DFT results

* Nd24C2O35 [P-1, triclinic]: r²SCAN (remark: 4f moments left out) total spin moment per formula unit 0.00 μB
* Cs2CdTe2 [Ibam]: PBE magnetic moment 0.00 μB per formula unit
* Mn4Al3Si4 [I4/mmm]: r²SCAN (remark: the magnetic order is undecided) total magnetic moment 0.91 μB per formula unit
* UCuAs2 [P4/nmm, tetragonal]: r²SCAN (remark: other calculations of this phase find no net moment) magnetic moment 2.44 μB per formula unit
* Co2AgAl [P-6m2, hexagonal]: WC (remark: another spin order may be lower) total magnetic moment 1.89 μB/formula unit
* Zr2OSe3 [P21/m, monoclinic]: r2SCAN+rVV10 net moment 0.00 μB/formula unit
* chalcopyrite AgAlS2: r²SCAN magnetic moment per formula unit 0.00 μB
* V3MoSe2Te6 [P3m1]: SCAN (remark: another spin order may be lower) total magnetic moment per formula unit 3.11 μB